First-principles data

## TaCo [Pm-3m]
HISS results
remark: not the ground state
unit cell volume (2 atoms): 29.35 Å³

## Y-Ga compound YGa2 [#191]
vdW-DF-cx results
unit cell volume: 61.06 Å³
number of atoms in the cell: 3

## Li2V3NbO8 (lithium vanadium niobium oxide) [#166]
MACE-MPA-0 (machine-learned potential) results
unit cell volume (hexagonal axes): 480.6 Å³
number of formula units Z: 3

## pyrochlore La2Hf2O7 [Fd-3m]
r2SCAN meta-GGA results
unit cell volume: 1250 Å³
number of atoms in the cell: 88

## SnNS3 [#148]
rev-vdW-DF2 results
remark: doubtful: it relaxed to a cell whose proportions differ from the given one's by over 8%
unit cell volume (hexagonal axes, Z = 6): 599.6 Å³

## La6GeP4 [Cmcm]
r²SCAN+rVV10 results
unit cell volume: 1283 Å³
number of atoms in the cell: 44

## YMo2N5 (yttrium molybdenum nitride) [#15]
r²SCAN+rVV10 results
unit cell volume (64 atoms): 686.1 Å³
volume per atom: 10.72 Å³

## GeSn6C [#156]
DFT (PBEsol) results
unit cell volume: 225.1 Å³
number of formula units Z: 1